DFT results

At the DFT-PBEsol level, titanium tantalum aluminum nitride (Ti3TaAl2N2) (P3m1, trigonal) shows a density of states within about 0.4 eV of the Fermi level of 0.420 states/eV per atom.

At the r2SCAN+rVV10 with HSE06 band edges level, O on Sb's site in GaAlSb2 (I-42d) (remark: further charges may be stable) shows a unpaired electrons (charge +1) of 0.00, a unpaired electrons (charge -1) of 0.00, a unpaired electrons (charge -2) of 1 and a unpaired electrons (charge -3) of 0.00.

At the DFT (r2SCAN) level, Ag2AsInS4 (P1, triclinic) (remark: signs depend on the cell's orientation) shows an ions' part of the Pockels coefficient (r11) of 5.30 pm/V, an ions' part of the Pockels coefficient (r32) of 2.40 pm/V, an ions' part of the Pockels coefficient (r43) of 1.95 pm/V, an ions' part of the Pockels coefficient (r31) of 3.56 pm/V, an ions' part of the Pockels coefficient (r12) of 3.46 pm/V and an ions' part of the Pockels coefficient (r53) of 2.45 pm/V.

At the hybrid DFT (HSE06) level, InLaSSe (Pm, monoclinic) (using the LaAlSeS cell parameters) shows a lowest optical phonon at the zone centre (negative if imaginary) of 58.97 cm⁻¹.

According to DFT (r2SCAN), TiV6W5 (Immm) has a nearest neighbours (V–W) of 2.64 Å and a nearest neighbours (Ti–V) of 2.68 Å.

According to hybrid DFT (HSE06), neutral antisite phosphorus on the gallium sublattice (site 2 of 5) in indium gallium phosphide (In3Ga5P8) (Cm, monoclinic) (48-atom simulation cell, with respect to the elemental phases) (remark: doubtful: it includes the strain energy of another functional's geometry) has a formation energy of 3.1 eV.

At the r2SCAN+rVV10 level, bismuth indium sulfide (Bi4InS7) (Cm, monoclinic) shows a states at Fermi level with spin-orbit coupling of 0.38 per eV per atom.

At the AM05 level, copper zinc titanium sulfide (Cu2ZnTiS4) (I-42m, tetragonal) shows an electron effective mass of 1.06 electron masses.

According to r2SCAN+rVV10, Se4Y2Zn spinel (absolute temperature 300 K) has a lattice thermal conductivity of 4.3 W/(m K), an isotopically pure lattice thermal conductivity of 4.3 W/(m K), a lattice thermal conductivity in 100 nm grains of 2.3 W/(m K), a lattice thermal diffusivity of 2.9 mm²/s, an isochoric heat capacity of 1.50 MJ/(m³ K) and a heat capacity weighted anharmonic linewidth percent of frequency of 1.6.

At the r2SCAN+SOC level, the Hf-Co-Ir compound HfCo2Ir (P4/mmm, tetragonal) shows an orbital moments (spins along a, Co) of 0.048 μB.

According to DFT (r2SCAN), B2Cu2SSe3 (C2, monoclinic) (remark: signs depend on the cell's orientation) has a piezoelectric strain coefficient (d34) of -1.1 pC/N and a piezoelectric strain coefficient (d36) of -0.2 pC/N.

At the r2SCAN with HSE06 band edges level, interstitial oxygen in lutetium titanium oxide (Lu2Ti4O11) (C2/c, monoclinic) (remark: further charges may be stable) shows a unpaired electrons (charge +4) of 0.00, a unpaired electrons (charge +1) of 1, a unpaired electrons (charge 0) of 0.00 and a unpaired electrons (charge -2) of 0.00.

At the DFT (r2SCAN) level, La4Pt3Te (P63/mmc) shows an absorption of a small sphere in water (400 to 700 nm) of 18 μm²/μm³ and an absorption of a small sphere in water (700 to 1350 nm) of 5.4 μm²/μm³.

At the DFT (r2SCAN) level, the Sr-Cu-In compound SrCu3In3 (Pmmn, orthorhombic) shows a wavelength (dip in reflectance) of 540 nm and a reflectance (dip in reflectance) of 55 %.

At the DFT (r2SCAN) level, the Sr-Mg-Ag compound Sr4Mg3Ag2 (C2/m, monoclinic) shows a mean Bader charge (Sr) of 1.11 e, a mean Bader charge (Mg) of 0.12 e and a mean Bader charge (Ag) of -2.41 e.

At the hybrid DFT (HSE06) level, AgMg2AlSe4 (I-42m) shows a formation energy of -1.1 eV per atom.